DFT results

Task: estimate the r2SCAN+rVV10 result for orthorhombic Rb2Mg3SiAs4 in C222.
Answer: unit cell volume (20 atoms) 530.4 Å³ and volume per atom 26.52 Å³

Task: estimate the PET-OMAD-S (machine-learned potential) result for 4H-SiC.
Answer: unit cell volume (Z = 4) 82.81 Å³

Q: What does r2SCAN give for Na3NdAs in P4/nmm?
A: The unit cell volume (10 atoms) is 348.3 Å³ and the volume per atom is 34.83 Å³.

Task: estimate the PBEsol result for monoclinic YNbO4 in P2/c.
Answer: unit cell volume (Z = 2) 144.2 Å³ and volume per atom 12.01 Å³

Task: estimate the PBE result for rhombohedral Ga2Al3N2As3 in R3m.
Answer: unit cell volume (hexagonal axes, Z = 3) 547.3 Å³

Task: estimate the BLYP result for orthorhombic NaB15 in Imma.
Answer: unit cell volume (Z = 4) 516.5 Å³ and volume per atom 8.070 Å³

Task: estimate the BEEF-vdW result for tetragonal Fr2PI5 in I4mm.
Answer: unit cell volume (16 atoms) 869.1 Å³

Q: What does r2SCAN give for tetragonal Ru2WAl in P4/mmm?
A: The unit cell volume is 55.80 Å³ and the number of formula units Z is 1.

Task: estimate the r2SCAN result for BiMgTaO6 in P-421m.
Answer: unit cell volume (Z = 2) 217.6 Å³ and volume per atom 12.09 Å³

Q: What does optB88-vdW give for rhombohedral Hf2Ti2C3N in R3m?
A: The unit cell volume (hexagonal axes, Z = 3) is 267.4 Å³.

Q: What does r2SCAN give for corundum-type Ti2O3 in R-3c?
A: The unit cell volume (hexagonal axes, Z = 6) is 309.6 Å³.

Q: What does AM05 give for B1 RbBr?
A: The unit cell volume is 339.4 Å³, the number of formula units Z is 4 and the volume per atom is 42.43 Å³.

Q: What does HSE06 give for Zr3TiO8 in I-42m?
A: The unit cell volume is 263.3 Å³, the number of formula units Z is 2 and the volume per atom is 10.97 Å³.

Task: estimate the PBE result for ZrTaSiGe in Pmm2.
Answer: unit cell volume (Z = 2) 140.4 Å³ and volume per atom 17.55 Å³

Task: estimate the PBEsol result for Rb2GeCl4 in C2/m.
Answer: unit cell volume 399.3 Å³ and number of formula units Z 2

Task: estimate the MACE-MPA-0 (machine-learned potential) result for cubic AlAg in Pm-3m.
Answer: unit cell volume 33.80 Å³, number of atoms in the cell 2 and volume per atom 16.90 Å³

Task: estimate the r2SCAN+U result for monoclinic Cd2Cr2O5 in C2/m.
Answer: unit cell volume (Z = 2) 210.4 Å³ and volume per atom 11.69 Å³

Task: estimate the PBEsol result for tetragonal DyRu2Si2 in I4/mmm.
Answer: unit cell volume 162.7 Å³ and number of formula units Z 2

Task: estimate the PBEsol result for body-centered cubic Na.
Answer: unit cell volume 72.62 Å³ and number of atoms in the cell 2

Task: estimate the r2SCAN+rVV10 result for trigonal ordered CuI0.5Cl0.5 in P-3m1.
Answer: unit cell volume (8 atoms) 177.8 Å³ and volume per atom 22.22 Å³

Q: What does LDA give for zinc blende CdO?
A: The unit cell volume is 126.1 Å³ and the number of atoms in the cell is 8.

Task: estimate the SevenNet-l3i5 (machine-learned potential) result for tetragonal TiAl in I41/amd.
Answer: unit cell volume 133.5 Å³ and number of formula units Z 4

Q: What does PBEsol give for monoclinic Ga4PN3 in Cm?
A: The unit cell volume is 213.4 Å³ and the number of formula units Z is 2.

Q: What does r2SCAN give for Be2Ga3BO8 in R3?
A: The unit cell volume (hexagonal axes) is 1261 Å³ and the number of formula units Z is 9.